Calculated properties

PrVGe$_3$ in P6$_3$/mmc, no. 194
functional: DFT (r2SCAN)
largest spin moment within a sphere without 4f moments: 1.56 μB
mean spin splitting in the top 1 eV of filled states: 0.041 eV
mean spin splitting in the bottom 1 eV of empty states: 0.055 eV
largest spin polarisation of a current: 0.0 %
best other order less best altermagnet: 48 meV per magnetic atom